First-principles data

tetragonal Ac2MnScO6 (space group P4/mmm); r2SCAN+U; electric field gradient Vzz at Mn: -0.60 ×10²¹ V/m²; asymmetry parameter of the electric field gradient at Mn: 0.00; magnitude of e²qQ/h at the Mn site: 4.79 MHz; highest ν_NQR(Mn): 1.44 MHz; electric field gradient Vzz at Sc: 2.83 ×10²¹ V/m²; asymmetry parameter of the electric field gradient at Sc: 0.00
monoclinic Ru2Sb3P (space group Pm); r2SCAN meta-GGA; electric field gradient Vzz at P: -7.23 ×10²¹ V/m²; asymmetry parameter of the electric field gradient at P: 0.11
CsLu3Cu2Te6 (space group C2/m); r2SCAN+rVV10; electric field gradient Vzz at Cs: 6.76 ×10²¹ V/m²; asymmetry parameter of the electric field gradient at Cs: 0.73; magnitude of e²qQ/h at the Cs site: 0.561 MHz; highest ν_NQR(Cs): 0.113 MHz; electric field gradient Vzz at Cu: 1.19 ×10²¹ V/m²; asymmetry parameter of the electric field gradient at Cu: 0.69
RbAlThTe4 (space group P21/m); r2SCAN+rVV10; electric field gradient Vzz at Rb: 1.53 ×10²¹ V/m²; asymmetry parameter of the electric field gradient at Rb: 0.63; magnitude of e²qQ/h at the Rb site: 4.93 MHz; highest ν_NQR(Rb): 2.62 MHz; electric field gradient Vzz at Al: 0.82 ×10²¹ V/m²; asymmetry parameter of the electric field gradient at Al: 0.92
tetragonal Fr4NaBr5 (space group I4); r2SCAN+rVV10; electric field gradient Vzz at Fr: -9.59 ×10²¹ V/m²; asymmetry parameter of the electric field gradient at Fr: 0.86; electric field gradient Vzz at Na: 0.29 ×10²¹ V/m²; asymmetry parameter of the electric field gradient at Na: 0.00; magnitude of e²qQ/h at the Na site: 0.727 MHz; highest ν_NQR(Na): 0.363 MHz
tetragonal Cs2GeBr2Cl4 (space group I4/mmm); r2SCAN+rVV10; electric field gradient Vzz at Cs: 1.32 ×10²¹ V/m²; asymmetry parameter of the electric field gradient at Cs: 0.00; magnitude of e²qQ/h at the Cs site: 0.109 MHz; highest ν_NQR(Cs): 0.023 MHz; electric field gradient Vzz at Ge: -0.48 ×10²¹ V/m²; asymmetry parameter of the electric field gradient at Ge: 0.00
monoclinic AuGeAs (space group C2); r2SCAN meta-GGA; electric field gradient Vzz at Ge: 6.36 ×10²¹ V/m²; magnitude of e²qQ/h at the Ge site: 30.1 MHz; highest ν_NQR(Ge): 5.02 MHz; electric field gradient Vzz at As: 10.8 ×10²¹ V/m²; asymmetry parameter of the electric field gradient at As: 0.27
NdCr4Al8 (space group I4/mmm); r2SCAN meta-GGA; electric field gradient Vzz at Cr: -3.04 ×10²¹ V/m²; asymmetry parameter of the electric field gradient at Cr: 0.45; magnitude of e²qQ/h at the Cr site: 11.0 MHz; highest ν_NQR(Cr): 5.70 MHz
tetragonal NiFeTeO6 (space group P42nm); r2SCAN+U; electric field gradient Vzz at Ni: -8.17 ×10²¹ V/m²; asymmetry parameter of the electric field gradient at Ni: 0.01; magnitude of e²qQ/h at the Ni site: 32.0 MHz; highest ν_NQR(Ni): 16.0 MHz; electric field gradient Vzz at Fe: -3.73 ×10²¹ V/m²; asymmetry parameter of the electric field gradient at Fe: 0.65
triclinic AgSeS5 (space group P-1); r2SCAN+rVV10; electric field gradient Vzz at Se: 43.8 ×10²¹ V/m²; asymmetry parameter of the electric field gradient at Se: 0.95
rhombohedral CsPt4O8 (space group R-3m); r2SCAN meta-GGA; electric field gradient Vzz at Cs: -8.11 ×10²¹ V/m²; asymmetry parameter of the electric field gradient at Cs: 0.00; magnitude of e²qQ/h at the Cs site: 0.673 MHz; highest ν_NQR(Cs): 0.144 MHz
orthorhombic YInGaSn (space group Pmmm); r2SCAN meta-GGA; electric field gradient Vzz at Ga: 7.57 ×10²¹ V/m²; asymmetry parameter of the electric field gradient at Ga: 0.43; magnitude of e²qQ/h at the Ga site: 31.3 MHz; highest ν_NQR(Ga): 16.1 MHz; electric field gradient Vzz at Sn: 14.9 ×10²¹ V/m²; asymmetry parameter of the electric field gradient at Sn: 0.02
orthorhombic CaB2C6 (space group Fmm2); r2SCAN meta-GGA; electric field gradient Vzz at Ca: -4.52 ×10²¹ V/m²; asymmetry parameter of the electric field gradient at Ca: 0.18; magnitude of e²qQ/h at the Ca site: 4.45 MHz; highest ν_NQR(Ca): 0.951 MHz; electric field gradient Vzz at B: 3.31 ×10²¹ V/m²; asymmetry parameter of the electric field gradient at B: 0.08
orthorhombic CaIn2SnBi2 (space group Pmc21); r2SCAN+rVV10; electric field gradient Vzz at Ca: 0.98 ×10²¹ V/m²; asymmetry parameter of the electric field gradient at Ca: 0.49; magnitude of e²qQ/h at the Ca site: 0.962 MHz; highest ν_NQR(Ca): 0.201 MHz; electric field gradient Vzz at Sn: -11.6 ×10²¹ V/m²; asymmetry parameter of the electric field gradient at Sn: 0.20
monoclinic RbNaScF5 (space group C2/c); r2SCAN meta-GGA; electric field gradient Vzz at Rb: 5.39 ×10²¹ V/m²; asymmetry parameter of the electric field gradient at Rb: 0.81; magnitude of e²qQ/h at the Rb site: 17.4 MHz; highest ν_NQR(Rb): 9.60 MHz; electric field gradient Vzz at Na: 1.06 ×10²¹ V/m²; asymmetry parameter of the electric field gradient at Na: 0.10
monoclinic SrPt3Au9 (space group C2/m); r2SCAN meta-GGA; electric field gradient Vzz at Sr: 2.59 ×10²¹ V/m²; asymmetry parameter of the electric field gradient at Sr: 0.30; magnitude of e²qQ/h at the Sr site: 19.1 MHz; highest ν_NQR(Sr): 3.17 MHz
hexagonal Sc3NiRh2Ga3 (space group P-62m); r2SCAN meta-GGA; electric field gradient Vzz at Sc: 1.67 ×10²¹ V/m²; asymmetry parameter of the electric field gradient at Sc: 0.37; magnitude of e²qQ/h at the Sc site: 8.91 MHz; highest ν_NQR(Sc): 1.88 MHz; electric field gradient Vzz at Ni: 3.85 ×10²¹ V/m²; asymmetry parameter of the electric field gradient at Ni: 0.00
monoclinic SrIn2I4 (space group C2/m); r2SCAN+rVV10; electric field gradient Vzz at Sr: -2.35 ×10²¹ V/m²; asymmetry parameter of the electric field gradient at Sr: 0.44; magnitude of e²qQ/h at the Sr site: 17.3 MHz; highest ν_NQR(Sr): 2.84 MHz; electric field gradient Vzz at In: 1.24 ×10²¹ V/m²; asymmetry parameter of the electric field gradient at In: 0.98
orthorhombic La2Rh2Ga (space group Immm); r2SCAN meta-GGA; electric field gradient Vzz at Ga: 8.15 ×10²¹ V/m²; asymmetry parameter of the electric field gradient at Ga: 0.48; magnitude of e²qQ/h at the Ga site: 33.7 MHz; highest ν_NQR(Ga): 17.5 MHz
monoclinic Cu2CoSiO5 (space group C2/m); r2SCAN+U; electric field gradient Vzz at Co: 9.00 ×10²¹ V/m²; asymmetry parameter of the electric field gradient at Co: 0.18; magnitude of e²qQ/h at the Co site: 91.4 MHz; highest ν_NQR(Co): 19.5 MHz; electric field gradient Vzz at Si: -2.08 ×10²¹ V/m²; asymmetry parameter of the electric field gradient at Si: 0.91
orthorhombic BaLaAuS3 (space group Pnma); r2SCAN+rVV10; electric field gradient Vzz at Ba: 1.11 ×10²¹ V/m²; magnitude of e²qQ/h at the Ba site: 6.34 MHz; highest ν_NQR(Ba): 3.18 MHz; electric field gradient Vzz at La: 6.22 ×10²¹ V/m²; asymmetry parameter of the electric field gradient at La: 0.47